Q: What does DFT (r2SCAN) give for CaPt2Zn2 in I4/mmm?
A: The free-carrier plasma frequency is 4.66 eV, the root-mean-square Fermi velocity is 7.22 ×10⁵ m/s, the ρλ is 17.6 ×10⁻¹⁶ Ω m², the lowest Drude plasma frequency is 2.58 eV, the ħω_p (max) is 5.41 eV and the product of resistivity and electron mean free path along the most favourable axis is 13.5 ×10⁻¹⁶ Ω m².